Computed values

- C24H24N2O2 (P-1, triclinic): r2SCAN+rVV10 energy above the convex hull 193 meV atom⁻¹, cohesive energy (E_coh) 5.01 eV per atom, crystal density 1.33 g/cm^3
- C3H3BrO2 (Cmc21): r2SCAN+D3(BJ) optical absorption threshold at 10 per micron 3.175 eV, reflectance (589 nm) 11.33 %, optical constant n at 589 nm 2.015, 589 nm extinction coefficient 0.000, optical constant n at 193 nm 1.627, 193 nm extinction coefficient 0.917
- Rb4Sn3Cl10 (I4/mmm, tetragonal): r2SCAN+rVV10 mn* parallel to the (001) plane 0.22 m₀, c-axis electron effective mass 24 m₀
- CsCl-type CsBr (Pm-3m): r2SCAN+rVV10 elastic modulus c11 33.5 GPa, elastic modulus c12 10.4 GPa, elastic modulus c44 10.9 GPa; vs experimental value: C11 31.37 GPa (single crystal, 220 K), C12 8.07 GPa (CsCl type, single crystal, 298 K), C44 7.5 GPa (CsCl structure, single crystal, 298 K, adiabatic, ultrasonic)
- monoclinic Cu2GeS3, electrons: r2SCAN with spin–orbit coupling (remark: The undoped crystal's own electrons and holes change the coefficient by 10 μV/K or more up to 10¹⁸ per cm³ at 600 K and up to 10¹⁹ at 900 K, and the second set's often at heavier doping and lower temperature too. Those values hang on the gap, and on giving electrons and holes the same relaxation time. r2SCAN usually makes a gap too narrow. HSE06 gives these bands a gap of 1.20 eV) Seebeck coefficient at 600 K and a carrier concentration of 1e+18 cm⁻³ -308 uV/K, Seebeck coefficient at 600 K and a carrier concentration of 1e+19 cm⁻³ -210 uV/K, Seebeck coefficient at 600 K and a carrier concentration of 1e+20 cm⁻³ -141 uV/K, Seebeck coefficient at 600 K and a carrier concentration of 1e+21 cm⁻³ -75 uV/K
- WRh3 (P63/mmc, hexagonal): DFT (r2SCAN) CIELAB lightness 84, colour parameter a* 0.00, b* (CIELAB color) -3, CIELAB chroma C* 3
- SiO2(001) [I-42d] deposited on cubic NaBr(100): r2SCAN+rVV10 shortest nearest-neighbor distance across the interface 2.16 Å
- tetragonal MgF2: GW (G0W0 from PBE) theoretical lowest direct band-gap energy E_dir 11.38 eV; vs experimental value: optical gap 11.8 eV (single crystal)
- LiSrTa2O6F (Imma, orthorhombic): DFT (r2SCAN) first-neighbor distance r(Ta–O) 1.97 Å, first-neighbor distance r(Li–F) 2.11 Å, first-neighbor distance r(Sr–F) 2.43 Å
- Y4N2Se2S (C2/m, monoclinic): DFT (r2SCAN) energy above the convex hull 0.0 meV atom⁻¹, cohesive energy (E_coh) 5.95 eV per atom, crystal density 4.75 g/cm^3
- orthorhombic MoGe2(101) deposited on orthorhombic AlInN2(010) [wurtzite (10-10)]: r2SCAN+rVV10 (remark: this method failed a lab check: work of separation) work of separation (WoS) 2.84 J m⁻²
- RbLiCuAs (P21/m, monoclinic), biaxial ε∥ = +3%, (001) plane: GW (G0W0 from HSE06) theoretical energy band gap 1.35 eV
- KCoO2 (P63/mmc, hexagonal): DFT (r2SCAN) Debye characteristic temperature from elastic data 634.9 K
- Ca4Ir (I41/amd), (001) surface, ending in 2 Ca over Ir: DFT (r2SCAN) γ_surf 0.54 J m⁻²
- IrGa5 (I4/mcm, tetragonal): DFT (r2SCAN) first-neighbor distance r(Ir–Ga) 2.39 Å
- M-type GdTaO4(1 1 0) slab, 14.4 Å thick layer: DFT-PBEsol average distance from each atom to its closest neighbor 1.964 Å, film thickness measured between the outermost atomic centers 13.39 Å, min. internuclear distance 1.845 Å